Computed values

r2SCAN+rVV10 gives tetragonal MoO<sub>2</sub>(101) covered by Pd(111) a separation work of 2.55 J/m^2 and a shortest interatomic distance across the interface of 2.11 Å.
r2SCAN+rVV10 predicts that the Bi(0001)/litharge-type SnO(001) interface (remark: this method failed a lab check: a work of adhesion's change between two substrates) has an ideal work of separation (W<sub>sep</sub>) of 0.35 J/m^2, an effective work of adhesion min(W<sub>sep</sub>, 2γ_metal) of 0.35 J/m^2 and a θ<sub>c</sub> of 84 degrees.